DFT results

compound, symmetry, method, result
Rb2SrSn2Se4, #12, hybrid DFT (HSE06), volume of the unit cell (Z = 2) 608.9 Å³
Gd3SbO3, #12, DFT (r2SCAN), volume of the unit cell 540.4 Å³; number of atoms in the cell 28; volume per atom 19.30 Å³
LuYAl2O6, #11, DFT (r2SCAN), volume of the unit cell (Z = 2) 201.2 Å³
NbNi2Cu, #139, r2SCAN-L, volume of the unit cell (8 atoms) 100.9 Å³
Ba2Al7Ge, #115, PET-OMat-S (machine-learned potential), volume of the unit cell (Z = 1) 238.2 Å³
GdSn2, Cmcm, DFT (r2SCAN), volume of the unit cell (Z = 4) 322.1 Å³
ScZr4Ti3Fe16, #215, DFT (r2SCAN), volume of the unit cell (24 atoms) 342.5 Å³; volume per atom 14.27 Å³
Al5Ga3P4As4, #8, DFT-PBEsol, volume of the unit cell (32 atoms) 704.0 Å³; volume per atom 22.00 Å³
Cd3Cu, P4/mmm, DFT-PBEsol, volume of the unit cell 72.45 Å³; number of formula units Z 1
LiPrHoAl, F-43m, DFT (r2SCAN), volume of the unit cell (16 atoms) 408.8 Å³; volume per atom 25.55 Å³
body-centered cubic Li, -, DFT-PBEsol, volume of the unit cell 40.52 Å³; number of atoms in the cell 2
InScN2, #156, DFT-PBEsol, volume of the unit cell (4 atoms) 59.13 Å³